First-principles data

Calculations on In0.1875Al0.8125As0.3125P0.6875/germanium, coherently strained to (110)-oriented Ge with HSE06 + spin-orbit coupling yield a hole barrier from the first layer into the second of -1.36 eV, a calculated first layer's gap of 2.06 eV and a calculated second layer's gap of 0.716 eV. With r2SCAN meta-GGA, we obtain for K2FeC4O4 (Fddd, #70) a mean phonon frequency (K) of 106 cm-1, a mean phonon frequency (Fe) of 361 cm-1, a mean phonon frequency (C) of 738 cm-1 and a mean phonon frequency (O) of 435 cm-1. Calculations on BeCdSi2P4 (I-4, #82) with r2SCAN + spin-orbit coupling yield a undoped conductivity over relaxation time (a, 900 K) of 0.00061 ×10¹⁸ per Ω m s and a undoped conductivity over relaxation time (c, 900 K) of 0.00064 ×10¹⁸ per Ω m s. With r2SCAN+U, we obtain for SrV4O9 (P4/n, #85) a nearest neighbours (V–O) of 1.61 Å and a nearest neighbours (Sr–O) of 2.54 Å.